compound	symmetry	case	theory	result
Sr2Cd(BO3)2	C2/m	-	r2SCAN	effective mass of electrons 0.47 m_e
RuAu2Zn5	I4/mmm	-	r2SCAN	ε″ (interband, 3 eV) 17; ε″ (interband, 5 eV) 8.4
SrP<sub>2</sub>O<sub>6</sub>	P2<sub>1</sub>/c	electrons in the conduction band	HSE06 + spin-orbit coupling	largest ratio of power factor to scattering time at 300 K 2.9 ×10¹⁰ W/(m K² s); largest ratio of power factor to scattering time at 600 K 8.5 ×10¹⁰ W/(m K² s); largest ratio of power factor to scattering time at 900 K 16 ×10¹⁰ W/(m K² s)
Fe<sub>7</sub>Si<sub>4</sub>O<sub>16</sub>	P2<sub>1</sub>/c	-	r2SCAN+U	energy above hull (E<sub>hull</sub>) 19 meV/atom; density 4.25 g/cc